[DFT (PBEsol)] tetragonal Hf1 Pd2 Zr3 (P4mm): unit-cell volume = 115.5 Å³, number of formula units Z = 1, volume per atom = 19.24 Å³
[BEEF-vdW] tetragonal Ga1 Hf3 Ni2 (P4/mmm): unit cell volume = 101.7 Å³, number of atoms in the cell = 6